Crystal, Space group, System, Method, Remark, Result
In2GeO, "I-42d, No. 122", -, r²SCAN, -, density of states within about 0.2 eV of the Fermi level 0.094 states/eV per atom
Cu2HgGeSe2S2, "C2, No. 5", N substituting for S, r²SCAN with HSE06 band edges, -, transition level above valence band (0/-1) 0.02 eV; transition level below conduction band (0/-1) 0.74 eV
Mg-Ni-Cu compound MgNi4Cu, "F-43m, No. 216", -, r²SCAN, -, mean Bader basin volume (Mg) 5.3 Å³; mean Bader basin volume (Ni) 13.3 Å³; mean Bader basin volume (Cu) 13.7 Å³
Nb3Al2C (niobium aluminum carbide), "P4_132, No. 213", -, HSE06, doubtful: it includes the strain energy of another functional's geometry, formation energy -0.62 eV/atom